Computed values

GGA-PBEsol gives Pd substituting for Al in beta1-Cu3Al in Fm-3m (1 in 8) a D(E) averaged from about 0.4 eV below to about 0.4 eV above E_F of 0.272 states/eV per atom.